Crystal & Space group & Functional & Result \\
\hline
VNbCN & P3m1 & GGA-PBE & unit-cell volume (Z = 1) 40.01 Å³; volume per atom 10.00 Å³ \\
Zr-Co-Rh-Ni compound Zr$_{2}$CoRh$_{2}$Ni$_{3}$ & F222 & PET-OMat-S (machine-learned potential) & unit-cell volume 893.2 Å³; number of formula units Z 8; volume per atom 13.96 Å³ \\